compound & space group & method & remark & result \\
\hline
Ag2Ga2GeO6 & C2/m & DFT-PBEsol & - & volume of the unit cell 278.1 Å³; number of formula units Z 2 \\
L12 Pt$_3$Pu & - & AM05 & doubtful & unit cell volume (Z = 1) 67.96 Å³; volume per atom 16.99 Å³ \\
GaK & Pnma & DFT-r2SCAN & - & unit-cell volume (8 atoms) 287.3 Å³ \\
ZnHgSeTe & R3m & DFT-PBE & - & volume of the conventional unit cell (hexagonal axes) 360.8 Å³; number of formula units Z 3 \\
β-Mo$_3$Gd$_2$O$_{12}$ & P-42$_1$m & r2SCAN+U & - & cell volume V 590.2 Å³; number of formula units Z 2; volume per atom 17.36 Å³ \\
berthierite (FeSb$_2$S$_4$) & - & DFT-r2SCAN & doubtful & unit cell volume (Z = 4) 571.9 Å³ \\
Ag$_3$S$_2$ & Fdd2 & DFT-r2SCAN & - & volume of the conventional unit cell 809.6 Å³; number of formula units Z 8 \\
CaHfWO6 & P-31c & DFT-r2SCAN & - & cell volume 240.5 Å³; number of formula units Z 2; volume per atom 13.36 Å³ \\